With r2SCAN+rVV10, we obtain for LiBeF3 (lithium beryllium fluoride) (space group P-42_1c, tetragonal) (remark: without LO-TO splitting) a maximum zone-center phonon frequency (no LO-TO splitting) of 972 1/cm.